Computed values

With PET-OMAD-S+D3(BJ) (machine-learned potential), we obtain for BeCd4SSe4 [R3m, No. 160] a Hill shear modulus of 16.39 GPa, a VRH Young's modulus of 45.10 GPa, a second-order elastic constant C11 of 80.04 GPa, a second-order elastic constant C12 of 46.15 GPa, a second-order elastic constant C13 of 46.32 GPa and a second-order elastic constant C33 of 112.3 GPa.
Calculations on RbScSSe [R3m] (on the lattice of KScSSe) with SevenNet-l3i5 (machine-learned potential) yield a Hill shear modulus of 28.74 GPa, a VRH Young's modulus of 73.91 GPa, a second-order elastic constant C11 of 91.04 GPa, a second-order elastic constant C12 of 33.08 GPa, a second-order elastic constant C13 of 42.71 GPa and a second-order elastic constant C33 of 101.5 GPa.
Calculations on In8N5P3 [P3m1, No. 156] with PET-OMat-S (machine-learned potential) yield a Hill shear modulus of 36.10 GPa, a VRH Young's modulus of 94.77 GPa, a second-order elastic constant C11 of 130.9 GPa, a second-order elastic constant C12 of 55.76 GPa, a second-order elastic constant C13 of 58.95 GPa and a second-order elastic constant C33 of 151.0 GPa.
With PET-OMAD-S (machine-learned potential), we obtain for CdPbSn2S3Se [Pm, No. 6] a Hill shear modulus of 19.73 GPa, a VRH Young's modulus of 51.84 GPa, a Poisson's ratio (Hill) of 0.314, a longitudinal wave speed c_L in a polycrystal of 3.379 km s⁻¹, a v_t (polycrystal) of 1.761 km s⁻¹ and a θ_D from the mean sound velocity of 203.7 K.
With PET-MAD-S 1.6 (machine-learned potential), we obtain for BaSrCuGe [R3m, No. 160] a Hill shear modulus of 8.55 GPa, a VRH Young's modulus of 22.14 GPa, a second-order elastic constant C11 of 52.89 GPa, a second-order elastic constant C12 of 9.55 GPa, a second-order elastic constant C13 of 4.85 GPa and a second-order elastic constant C33 of 27.49 GPa.
With PET-OMAD-S (machine-learned potential), we obtain for LuScZnIn [I4/mmm, No. 139] a Hill shear modulus of 29.17 GPa, a VRH Young's modulus of 76.89 GPa, a highest phonon frequency at q = 0 for the cell used in the calculation of 189.6 cm-1, a ΔE_mix vs. P4/mmm Sc2ZnIn and P4/mmm Lu2ZnIn of 31.80 meV atom⁻¹, a Poisson's ratio (Hill) of 0.318 and a longitudinal wave speed c_L in a polycrystal of 3.718 km s⁻¹.
With PET-MAD-S 1.6 (machine-learned potential), we obtain for LaCuO2 [P63/mmc, No. 194] a Hill shear modulus of 26.90 GPa, a VRH Young's modulus of 74.30 GPa, a second-order elastic constant C11 of 155.8 GPa, a second-order elastic constant C12 of 67.04 GPa, a second-order elastic constant C13 of 77.41 GPa and a second-order elastic constant C33 of 187.0 GPa.
Calculations on Ta4VW5 [P4/mmm, No. 123] with PET-OMat-S (machine-learned potential) yield a Hill shear modulus of 62.99 GPa, a VRH Young's modulus of 173.6 GPa, a second-order elastic constant C11 of 339.7 GPa, a second-order elastic constant C12 of 187.4 GPa, a second-order elastic constant C13 of 186.1 GPa and a second-order elastic constant C33 of 339.9 GPa.